Simulation summary

DFT-r2SCAN gives Br2 Cl2 Mg1 Na1 Rb1 in Pmc2$_1$ (temperature: 300) a lattice thermal conductivity in its best direction at 300 K by the Boltzmann equation in r2SCAN of 1.00 W/(m K), a mean lattice thermal conductivity with one isotope of each element at 300 K by the Boltzmann equation in r2SCAN of 0.70 W/(m K), a share of the heat-carrying phonons' scattering that is by four-phonon collisions at 300 K by the Boltzmann equation in r2SCAN of 11.5 %, a free path beyond which half of the heat is carried at 300 K by the Boltzmann equation in r2SCAN of 7.6 nm, a lattice thermal conductivity along a at 300 K by the Boltzmann equation in r2SCAN of 1.00 W/(m K) and a lattice thermal conductivity along b at 300 K by the Boltzmann equation in r2SCAN of 0.54 W/(m K). DFT-r2SCAN gives Hf1 O6 Pt2 in P$\bar{3}$1m a lattice thermal conductivity in its best direction at 300 K by the Boltzmann equation in r2SCAN of 35.24 W/(m K) and a ratio of the lattice thermal conductivity to the linear expansion at 300 K in r2SCAN of 8.11 MW/m.